compound & symmetry & case & method & result \\
\hline
Li2HPO4 & Pmn21 & - & r2SCAN meta-GGA & H 1s electron count per atom (filled states) 0.3; centroid of the occupied H 1s PDOS (E_VBM = 0) -7.56 eV; P 3p electron count per atom (filled states) 1.1; centroid of the occupied P 3p PDOS (E_VBM = 0) -4.85 eV; O 2p electron count per atom (filled states) 5.1; centroid of the occupied O 2p PDOS (E_VBM = 0) -2.77 eV \\
URhGa5 & P4/mmm & - & HSE06 hybrid DFT & formation energy -0.54 eV/atom \\
HgGa2S2Se2 & P1 & - & MVS & computed minimum direct band gap 2.478 eV \\
Ge4Se9 & Pca21 & - & r²SCAN+rVV10 and r²SCAN & wavenumber of the most intense infrared band 247 cm⁻¹; IIR of the strongest band 472 km/mol; infrared intensity sum 1718 km/mol; highest longitudinal-optic (LO) polar mode frequency 329 cm⁻¹ \\
TiNbO4 & C2/m & - & r²SCAN+U & first moment of the normalized titanium partial phonon density of states 286 cm⁻¹; first moment of the normalized niobium partial phonon density of states 256 cm⁻¹; first moment of the normalized oxygen partial phonon density of states 422 cm⁻¹ \\
(10-14) Sc2InS surface & R-3m & - & r²SCAN+rVV10 & surface formation energy 1.00 J/m2 \\
In7AlAs8 & F-43m & - & r²SCAN+rVV10 & mean coefficient of linear thermal expansion at 100 K 2.0 ×10⁻⁶ K⁻¹; mean coefficient of linear thermal expansion at 200 K 4.3 ×10⁻⁶ K⁻¹; mean coefficient of linear thermal expansion at 300 K 5.0 ×10⁻⁶ K⁻¹; mean coefficient of linear thermal expansion at 400 K 5.3 ×10⁻⁶ K⁻¹; mean coefficient of linear thermal expansion at 500 K 5.4 ×10⁻⁶ K⁻¹; mean coefficient of linear thermal expansion at 700 K 5.5 ×10⁻⁶ K⁻¹ \\
1T-TiSe2 & - & [1-100] axis strained uniaxially by -1.5% & r²SCAN+D3(BJ) & DOS near EF (about ±0.2 eV) 0.228 states/eV per atom; average vF 3.488 10⁵ m/s; elastic strain energy 1.981 meV per atom; stress along the uniaxial loading direction (positive for tension) -1.748 GPa \\